First-principles data

We ran HSE06 on In2GaAlAsP3 (space group Cm) and found that its volume of the unit cell is 376.9 Å³ and its number of atoms in the cell is 16. When Rb5PuO4 (space group P-1) is calculated with r2SCAN+rVV10, the unit cell volume is 286.6 Å³, the number of formula units Z is 1 and the volume per atom is 28.66 Å³. When Ru3Co (space group Pmm2) is calculated with vdW-DF2, the unit cell volume is 56.72 Å³ and the number of formula units Z is 1. When BaThN4 (space group C2) is calculated with PBEsol, the volume of the unit cell is 180.2 Å³ and the number of atoms in the cell is 12.